First-principles data

We ran r2SCAN shifted to the HSE06 gap on monoclinic OsTl$_2$Na$_2$O$_6$ (C2/m, no. 12) and found that its refractive index at long wavelengths is 3.97, its electronic permittivity is 15.7, its birefringence at long wavelengths is 3.068, its birefringence at 589 nm is 2.205 and its onset of direct absorption at 1 per μm is 0.46 eV. We ran r2SCAN+rVV10 on KC4O3SF9 (P-1) and found that its exfoliation energy is 11.7 meV/Å², its exfoliation energy is 9 meV/atom, its layer ionisation energy is 7.48 eV, its layer electron affinity is 1.17 eV and its layer thickness between outermost nuclei is 16.17 Å. We ran HSE06 on Sr on Ag's site in Ag2MgSnS4 (P-42m) (remark: further charges may be stable) and found that its transition level above valence band (+1/0) is 1.55 eV and its transition level below conduction band (+1/0) is 0.04 eV. We ran r2SCAN+rVV10 on monoclinic ScCu$_2$YTe$_4$ (P2/m, no. 10) and found that its theoretical band gap is 0.31 eV. We ran r2SCAN on tetragonal Pd$_9$Ni$_2$Cr (P4/mmm, no. 123) and found that its net magnetic moment is 0.00 μB/atom. We ran r2SCAN on hexagonal Ga$_2$Yb (P6/mmm, no. 191) and found that its electrons per atom (filled shells, Yb 5d) is 1.9, its band centre from the Fermi level (filled shells, Yb 5d) is -3.47 eV, its electrons per atom (filled shells, Yb 4f) is 13.7, its band centre from the Fermi level (filled shells, Yb 4f) is -0.35 eV, its electrons per atom (filled shells, Ga 4s) is 0.9 and its band centre from the Fermi level (filled shells, Ga 4s) is -7.09 eV. When orthorhombic ZnAu$_5$Mg$_2$ (Pbam, no. 55) is calculated with r2SCAN, the permittivity at 633 nm (ε1) is -19 and the permittivity at 633 nm (ε2) is 13. We ran r2SCAN with HSE06 band edges on C on N's site in Hf2ON2 (I4/mmm) and found that its zero phonon line (electron capture at charge 0) is 1.96 eV, its relaxation energy (electron capture at charge 0) is 0.51 eV, its mean phonon energy (electron capture at charge 0) is 61 meV, its lower bound on the Huang Rhys factor (electron capture at charge 0) is 8.4 and its emission peak if radiative (electron capture at charge 0) is 1.45 eV. When tetragonal HfTi$_2$Sb (P4/mmm, no. 123) is calculated with r2SCAN, the density is 8.573 g/cm³, the mean distance to the nearest neighbour is 2.909 Å, the lattice constant a is 3.521 Å, the lattice constant c is 6.186 Å and the mean distance from the Hf site to its 10 nearest neighbours is 3.001 Å. When boron impurity on the Si site at a graded Si(111)/SiO$_2$ interface (1.95×10¹⁴ per cm²) is calculated with r2SCAN (remark: a nearly equal site gives another shift; includes band bending; an idealized interface; this method failed its lab check), the potential step from the dopant (rise of SiO2's bands against Si's) is 0.50 eV. We ran r2SCAN on rhombohedral LuGdO$_3$ (R3c, no. 161) and found that its density is 8.81 g/cm³, its energy above competing phases is 41 meV/atom and its cohesive energy is 7.12 eV/atom. When the (10-11) surface of AlB2 (P6/mmm) (14.2 Å film) is calculated with r2SCAN+D3(BJ)-ATM, the density of states within about 0.2 eV of the Fermi level is 0.078 states/eV per atom. We ran HSE06 on tetragonal BeSi$_2$CN$_2$ (I-4m2, no. 119) and found that its theoretical least direct gap is 3.69 eV, its density is 3.27 g/cm³ and its energy above competing phases is 52 meV/atom. When CdHgZn2Se4 (Cm) (+2% uniaxial strain along [100]) is calculated with r2SCAN, the volume is 26.0 Å³/atom. When ZrTiTe4 (C2/m) is calculated with r2SCAN+rVV10, the mean Bader charge (Zr) is 1.73 e, the mean Bader charge (Ti) is 1.50 e and the mean Bader charge (Te) is -0.81 e. We ran r2SCAN+U on CaFeTeO6 (P-31c) and found that its electron mass (in the ab plane) is 2.1 m_e and its electron mass (along c) is 5.2 m_e. We ran r2SCAN on the (100) surface of Hf2B3 (Cmcm) (3.4 Å film) and found that its surface energy is 3.34 J/m2. When CaFe5O7 (Cmcm) is calculated with r2SCAN+U, the elastic constant (C44) is 58.2 GPa, the elastic constant (C55) is 69.4 GPa and the elastic constant (C66) is 77.4 GPa. When Ta4Nb3Ni6 (R-3m) is calculated with r2SCAN, the unscreened plasma energy of free electrons is 2.67 eV, the least unscreened plasma energy over polarisations is 2.61 eV, the lowest plasmon is 19.48 eV, the plasmonic quality −ε1/ε2 at 633 nm is 0.18, the sunlight absorbed by an opaque piece is 35 % and the daylight through a 10 nm film is 19 %. We ran PET-OMat-S (machine-learned potential) on cubic AlNi$_4$Lu (F-43m, no. 216) and found that its volume is 13.3 Å³/atom. We ran r2SCAN on orthorhombic ZnMgO$_2$ (Pna2$_1$, no. 33) (at 300 K) and found that its median free path (heat carriers) is 150 nm, its median speed (heat carriers) is 3.2 km/s and its median lifetime (heat carriers) is 40 ps. We ran r2SCAN on orthorhombic Ag$_2$BF$_6$ (Pmc2$_1$, no. 26) and found that its magnetisation is 0.088 T and its spin polarisation at Fermi level is -100 %. When tetragonal PdMn$_2$Cs$_4$F$_{12}$ (I4$_1$/amd, no. 141) is calculated with r2SCAN+U, the energy above hull is 25 meV/atom and the density is 4.60 g/cm³. We ran HSE06 + SOC on hole carriers in monoclinic Nb$_2$Ca$_2$O$_7$ (C2/m, no. 12) and found that its highest power factor over relaxation time (300 K) is 22 ×10¹⁰ W/(m K² s), its highest power factor over relaxation time (600 K) is 31 ×10¹⁰ W/(m K² s) and its highest power factor over relaxation time (900 K) is 32 ×10¹⁰ W/(m K² s).